PbGeTe4 (space group I422) by GGA-PBEsol => lowest zone-centre optic mode frequency (negative when imaginary) -87.85 cm⁻¹
MnCr2Se4 (space group C2/m), at T = 300 K by r²SCAN => frequency below which phonons contribute 50% of κ_L in 100 nm grains 76 cm⁻¹, frequency below which phonons contribute 90% of κ_L in 100 nm grains 145 cm⁻¹
Sr2Ca(BO3)2 (space group C2/m), at 600 K by r²SCAN => frequency below which phonons contribute 50% of κ_L in 100 nm grains 74 cm⁻¹, frequency below which phonons contribute 90% of κ_L in 100 nm grains 329 cm⁻¹
As2Se2S (space group C2/m) by r²SCAN+rVV10 => ΔE(VB1–VB2) 0.36 eV
Li2Cu2TeO6 (space group C2/m), (110)-oriented surface, top layer O, then Cu by r²SCAN => surface energy σ 0.68 J/m²
YCuTeS (space group P2_1/c), Cu-site Mg, optimal growth conditions for forming the defect by r²SCAN with HSE06 band edges => formation energy at the VBM for charge state +1 0.47 eV, formation energy at the VBM for charge state 0 1.60 eV
AcIn2PuTe4 (space group P2/m) by r²SCAN+rVV10 => separation of the two highest valence bands in the VBM spin channel 0.35 eV
IrPt2 (space group P-3m1) by r²SCAN => lowest zone-centre optic mode frequency (negative when imaginary) 80.52 cm⁻¹, ρ_ph(300 K) in the ab plane 10.72 uOhm cm, phonon-limited resistivity along the c axis at room temperature 11.59 uOhm cm, total EPC strength λ 0.541, electronic MFP λ_e (T = 300 K) 4.777 nm
Rb2ZrF6 (rubidium hexafluorozirconate) (space group P-3m1) by r²SCAN (remark: without LO-TO splitting) => maximum zone-center phonon frequency (no LO-TO splitting) 577 cm⁻¹
Mg2Rh4InGe (space group P4/mmm) by r²SCAN => 4s orbital population per Ge atom (occupied states) 1.4, normalized first moment of the occupied Ge 4s projected density of states about E_F -9.73 eV, 4p orbital population per Ge atom (occupied states) 2.9, normalized first moment of the occupied Ge 4p projected density of states about E_F -4.38 eV
AgCuCdSnSe4 (space group I-4), at T = 300 K by r²SCAN+rVV10 => a-axis phonon thermal conductivity κ_ph 1.3 W/(m K), κ_ph ∥ b 1.3 W/(m K), lattice thermal conductivity κ_l in the c direction 1.2 W/(m K)
Ca2YWO6 (space group P2_1/c) by r²SCAN+U => elastic constant C44 61.5 GPa, elastic constant C55 60.5 GPa, elastic constant C66 89.5 GPa, elastic constant C15 0.2 GPa, elastic constant C25 -2.7 GPa, elastic constant C35 -1.4 GPa
Pnnm PtGe2(010) on P63mc AlN(10-10) by r²SCAN+rVV10 (remark: this method failed a lab check: work of separation) => interfacial work of separation 1.59 J/m²
KC3O4N3 (space group C2/m) by r²SCAN => 3p orbital population per K atom (occupied states) 6.0, occupied K 3p band centre relative to the VBM -12.28 eV, 2p orbital population per C atom (occupied states) 2.4, occupied C 2p band centre relative to the VBM -5.62 eV, 2p orbital population per O atom (occupied states) 4.4, occupied O 2p band centre relative to the VBM -4.05 eV
Ba2HFCl2 (space group P-4m2), cell parameters taken from Sr2HFCl2 by r²SCAN => static dielectric constant 6.4
Rb8AuI4Cl3 (space group R-3m) by r²SCAN+rVV10 => 3p orbital population per Cl atom (occupied states) 5.8, occupied Cl 3p band centre relative to the VBM -1.71 eV
MgNiF4 (space group I4_1md) by HSE => size of the largest magnetic moment inside any nickel atomic sphere 1.76 μ_B
HfNb5 (space group Cmmm), on the lattice of TaNb5 by r²SCAN => lowest zone-centre optic mode frequency (negative when imaginary) 93.48 cm⁻¹
ThSbTe (space group P4/nmm) by r²SCAN => nuclear quadrupole coupling constant (NQCC) of ¹²¹Sb 11.65 mm/s
amorphous (In2O3)0.418(HfO2)0.426(SnO2)0.156 by r²SCAN with HSE06's shift (remark: a learned potential made the glass) => refractive index n at λ = 633 nm 2.076
LaNiBi2 (space group P4/nmm), on the lattice of LaNiSb2 by r²SCAN => DOS within ~0.2 eV of E_F 0.638 states/eV per atom
FePd3O6 (space group Cmmm) by r²SCAN+U => average Bader volume per Fe atom 9.8 Å^3, average Bader volume per Pd atom 12.7 Å^3, average Bader volume per O atom 10.4 Å^3
Y2Pd2Au (space group P4/mbm), (100)-oriented surface, 11.1 Å thick film by r²SCAN => surface energy σ 1.29 J/m²
YCu2O4 (space group C2/c), transition: Néel by HSE06 fit to orders (remark: from a doubtful fit) => molecular-field Néel point (HSE06 fit to ordered spin states) 15 K, θ_CW (HSE06, fit to magnetic configurations) 2 K, HSE06 spin-wave bandwidth from exchange constants fitted to magnetic orderings 12 meV, spin-wave velocity (HSE06, total-energy mapping) 3.1 km/s